Computed values

Q: What does r2SCAN with HSE06 band edges give for V₂O₃(SeO₄)₂ in No. 15?
A: The EC − EF at the n-type dopability limit is 0.60 eV.

Task: estimate the r2SCAN+rVV10 with HSE06 band edges result for C₉H₈O₄S in No. 2.
Answer: EC − EF at the n-type dopability limit 0.74 eV

Q: What does r2SCAN with HSE06 band edges give for CsSi(P₂O₇)F in No. 4 (remark: only lower bounds)?
A: The EC − EF at the n-type dopability limit is 2.26 eV.

Q: What does r2SCAN+rVV10 with HSE06 band edges give for Cs2Ni3S4 in P63/mmc?
A: The EC − EF at the n-type dopability limit is -0.36 eV.

Task: estimate the r2SCAN+rVV10 with HSE06 band edges result for InSiS₃ in No. 12.
Answer: EC − EF at the n-type dopability limit 0.89 eV